DFT results

1. CaLa2Al [P4/mmm, no. 123]: r2SCAN unscreened free-carrier plasma energy ħω_p 2.09 eV, smallest principal Drude plasma energy ħω_p 1.78 eV, lowest volume plasmon energy Ep 10.49 eV, localised surface plasmon Q factor (−ε1/ε2) for 633 nm light 0.50, solar absorptance αs (opaque) 41 %, T_lum (film thickness 10 nm) 33 %
2. LaAgGa [Pmma, no. 51]: r2SCAN unscreened free-carrier plasma energy ħω_p 3.67 eV, smallest principal Drude plasma energy ħω_p 2.98 eV, lowest volume plasmon energy Ep 11.76 eV, solar absorptance αs (opaque) 45 %, T_lum (film thickness 10 nm) 28 %, energy width ΔE of the hyperbolic window 0.00 eV
3. Rh2SbTe3 [Pm, no. 6]: r2SCAN unscreened free-carrier plasma energy ħω_p 3.13 eV, smallest principal Drude plasma energy ħω_p 2.81 eV, lowest volume plasmon energy Ep 18.15 eV, solar absorptance αs (opaque) 53 %, T_lum (film thickness 10 nm) 21 %, energy width ΔE of the hyperbolic window 0.00 eV
4. TiNiGe2 [P4/nmm, no. 129]: r2SCAN unscreened free-carrier plasma energy ħω_p 3.84 eV, smallest principal Drude plasma energy ħω_p 3.29 eV, lowest volume plasmon energy Ep 18.25 eV, solar absorptance αs (opaque) 41 %, T_lum (film thickness 10 nm) 17 %, energy width ΔE of the hyperbolic window 0.00 eV
5. SrIr2Zn3 [Cmcm, no. 63]: r2SCAN unscreened free-carrier plasma energy ħω_p 3.35 eV, smallest principal Drude plasma energy ħω_p 2.27 eV, lowest volume plasmon energy Ep 12.72 eV, localised surface plasmon Q factor (−ε1/ε2) for 633 nm light 0.05, solar absorptance αs (opaque) 43 %, T_lum (film thickness 10 nm) 34 %
6. Li5URh6 [Cmmm, no. 65]: r2SCAN unscreened free-carrier plasma energy ħω_p 4.84 eV, smallest principal Drude plasma energy ħω_p 4.77 eV, lowest volume plasmon energy Ep 10.50 eV, localised surface plasmon Q factor (−ε1/ε2) for 633 nm light 0.13, solar absorptance αs (opaque) 37 %, T_lum (film thickness 10 nm) 20 %
7. HfNbPt4 [C2/m, no. 12]: r2SCAN unscreened free-carrier plasma energy ħω_p 4.54 eV, smallest principal Drude plasma energy ħω_p 3.93 eV, lowest volume plasmon energy Ep 12.13 eV, solar absorptance αs (opaque) 50 %, T_lum (film thickness 10 nm) 22 %, energy width ΔE of the hyperbolic window 0.00 eV
8. MgHf2Nb3N6 [C2/m, no. 12]: r2SCAN unscreened free-carrier plasma energy ħω_p 4.65 eV, smallest principal Drude plasma energy ħω_p 2.78 eV, lowest volume plasmon energy Ep 17.55 eV, localised surface plasmon Q factor (−ε1/ε2) for 633 nm light 0.31, solar absorptance αs (opaque) 39 %, T_lum (film thickness 10 nm) 39 %
9. SrRhBi [Pnma, no. 62]: r²SCAN+rVV10 unscreened free-carrier plasma energy ħω_p 3.20 eV, smallest principal Drude plasma energy ħω_p 2.73 eV, lowest volume plasmon energy Ep 12.64 eV, solar absorptance αs (opaque) 49 %, T_lum (film thickness 10 nm) 49 %, energy width ΔE of the hyperbolic window 0.00 eV
10. Ag6Al [R-3]: r2SCAN unscreened free-carrier plasma energy ħω_p 8.10 eV, smallest principal Drude plasma energy ħω_p 7.87 eV, localised surface plasmon Q factor (−ε1/ε2) for 633 nm light 4.7, solar absorptance αs (opaque) 15 %, T_lum (film thickness 10 nm) 52 %, energy width ΔE of the hyperbolic window 0.00 eV
11. ordered TaGa1.5Al1.5 [P-4m2, no. 115]: r2SCAN unscreened free-carrier plasma energy ħω_p 2.02 eV, smallest principal Drude plasma energy ħω_p 1.88 eV, lowest volume plasmon energy Ep 17.94 eV, solar absorptance αs (opaque) 49 %, T_lum (film thickness 10 nm) 15 %, energy width ΔE of the hyperbolic window 0.00 eV
12. Pd4Sn3 [I4/mmm]: r2SCAN unscreened free-carrier plasma energy ħω_p 5.74 eV, smallest principal Drude plasma energy ħω_p 3.54 eV, lowest volume plasmon energy Ep 10.70 eV, localised surface plasmon Q factor (−ε1/ε2) for 633 nm light 0.81, solar absorptance αs (opaque) 32 %, T_lum (film thickness 10 nm) 31 %